First-principles data

Within r²SCAN, tetragonal AgBS$_{2}$ in I$\bar{4}$2d (remark: signs depend on the cell's orientation) is found to have an e$_{14}$ of 0.33 C/m² and an e$_{36}$ of 0.04 C/m². Within r²SCAN+rVV10 and r²SCAN, monoclinic Cs$_{2}$Hg$_{3}$I$_{8}$·H$_{2}$O in Cm (remark: signs depend on the cell's orientation) is found to have an e$_{31}$ of 0.03 C/m², an e$_{32}$ of -0.03 C/m², an e$_{33}$ of 0.11 C/m² and an e$_{35}$ of 0.02 C/m². Within r²SCAN, ZnGaAlF6 in P312 (remark: signs depend on the cell's orientation) is found to have an e$_{14}$ of 0.00 C/m² and an e$_{22}$ of -0.41 C/m². Within r²SCAN+rVV10 and r²SCAN, gamma-Hf(H$_{2}$PO$_{4}$)(PO$_{4}$)·2H$_{2}$O (remark: signs depend on the cell's orientation) is found to have an e$_{34}$ of 0.21 C/m² and an e$_{36}$ of 0.07 C/m².